{"formula": "Cu1 Ni1", "sg": "P-6m2", "xc": "PET-OMat-S (machine-learned potential)", "unit cell volume (2 atoms) [Å³]": 22.39}
{"formula": "SrIn", "sg": "Fdd2", "xc": "r2SCAN+rVV10", "cell volume [Å³]": 2160, "number of atoms in the cell": 64}
{"formula": "GaAlBi2", "sg": "Pmc21", "xc": "r2SCAN", "unit cell volume [Å³]": 257.1, "number of atoms in the cell": 8}
{"formula": "Ga2 S1 Se1", "sg": "Pmn21", "xc": "PET-OMat-S (machine-learned potential)", "volume of the unit cell [Å³]": 202.8, "number of formula units Z": 2}
{"formula": "B4 Cr1 La1", "sg": "Pbam", "xc": "r2SCAN", "volume of the conventional unit cell [Å³]": 264.2, "number of formula units Z": 4}
{"formula": "zinc(II) selenide", "sg": "Pmmn", "xc": "PBEsol", "unit-cell volume (Z = 6) [Å³]": 293.2}
{"formula": "Bi4 Hf5", "sg": "P63/mcm", "xc": "r2SCAN", "cell volume V (18 atoms) [Å³]": 420.7}
{"formula": "zinc-blende beryllium telluride", "xc": "PBE", "conventional cell volume [Å³]": 181.8, "number of formula units Z": 4, "volume per atom [Å³]": 22.73}
{"formula": "zirconium monosilicide", "sg": "F-43m", "xc": "PET-OMAD-S (machine-learned potential)", "unit-cell volume [Å³]": 215.7, "number of atoms in the cell": 8, "volume per atom [Å³]": 26.96}
{"formula": "In5BN5As", "sg": "Cm", "xc": "SevenNet-0 (machine-learned potential)", "remark": "doubtful: the cells may differ in a second way, such as a distortion that only some of them made, so their differences needn't come from the stated change", "unit cell volume [Å³]": 407.6, "number of formula units Z": 2}
{"formula": "Au1 Hf2", "sg": "I4/mmm", "xc": "PBE", "cell volume V (6 atoms) [Å³]": 123.2}
{"formula": "Co5 Fe3", "sg": "Pmmm", "xc": "PBEsol", "cell volume (Z = 1) [Å³]": 86.70, "volume per atom [Å³]": 10.84}
{"formula": "GaMnRh2", "sg": "P4/mmm", "xc": "PET-OMat-S (machine-learned potential)", "unit cell volume (Z = 1) [Å³]": 55.56, "volume per atom [Å³]": 13.89}
{"formula": "Bi1 Mo1 Sb1 Se5", "sg": "P1", "xc": "r2SCAN+rVV10", "cell volume (80 atoms) [Å³]": 2194}
{"formula": "Ac2 K3 Pu1 S6", "sg": "C2/m", "xc": "r2SCAN+rVV10", "volume of the conventional unit cell (24 atoms) [Å³]": 705.8}
{"formula": "F1 Na3 Te1", "sg": "Pm-3m", "xc": "PBE", "unit cell volume [Å³]": 106.1, "number of formula units Z": 1}
{"formula": "Ba1 In2 Se1 Te3", "sg": "C2", "xc": "r2SCAN", "unit cell volume [Å³]": 518.7, "number of formula units Z": 2}
{"formula": "V2GeN", "sg": "P63/mmc", "xc": "MS-PBEl", "volume of the conventional unit cell [Å³]": 93.13, "number of formula units Z": 2}
{"formula": "W2S3Se", "sg": "Pmm2", "xc": "r2SCAN+D3(BJ)", "conventional cell volume [Å³]": 223.5, "number of formula units Z": 2, "volume per atom [Å³]": 18.62}
{"formula": "B2 Co3 In2", "sg": "Cmmm", "xc": "PBEsol", "cell volume V (14 atoms) [Å³]": 159.6, "volume per atom [Å³]": 11.40}
{"formula": "Ca3Dy2O6", "sg": "C2/m", "xc": "r2SCAN", "unit cell volume [Å³]": 328.0, "number of formula units Z": 2}
{"formula": "Cu3 Ga2 Sc1", "sg": "P6/mmm", "xc": "r2SCAN", "unit-cell volume (Z = 3) [Å³]": 266.4}
{"formula": "CoC4N6", "sg": "P42/mnm", "xc": "rev-vdW-DF2", "remark": "doubtful", "unit cell volume [Å³]": 306.8, "number of atoms in the cell": 22, "volume per atom [Å³]": 13.94}
{"formula": "Ni4 Rh3", "sg": "C2/m", "xc": "PET-OMat-S (machine-learned potential)", "unit cell volume (Z = 2) [Å³]": 172.0}